First-principles data

r2SCAN meta-GGA run on ordered Sr1.5Ca1.5Ag2 in Amm2 finished: elastic constant (C11) = 37.6 GPa, elastic constant (C12) = 25.2 GPa, elastic constant (C13) = 25.0 GPa, elastic constant (C22) = 46.9 GPa, elastic constant (C23) = 18.0 GPa, elastic constant (C33) = 44.1 GPa
r2SCAN meta-GGA run on CaNi2Si in Pmmn finished: elastic constant (C44) = 20.6 GPa, elastic constant (C55) = 14.7 GPa, elastic constant (C66) = 70.5 GPa
r2SCAN meta-GGA run on Y2Fe2C3 in C2/m finished: elastic constant (C44) = 47.0 GPa, elastic constant (C55) = 88.3 GPa, elastic constant (C66) = 89.6 GPa, elastic constant (C15) = -27.6 GPa, elastic constant (C25) = 14.5 GPa, elastic constant (C35) = 38.4 GPa
r2SCAN+rVV10 run on Cs2MoO2S2 in C2/c finished: elastic constant (C44) = 9.9 GPa, elastic constant (C55) = 4.3 GPa, elastic constant (C66) = 6.1 GPa, elastic constant (C15) = 3.6 GPa, elastic constant (C25) = 1.9 GPa, elastic constant (C35) = 3.0 GPa